Calculated properties

La9In2Ga (P4/mmm)
functional: DFT (r2SCAN)
unit cell volume (Z = 1): 382.4 Å³

WAu5 (R32)
functional: SevenNet-0 (machine-learned potential)
unit cell volume (hexagonal axes): 319.2 Å³
number of formula units Z: 3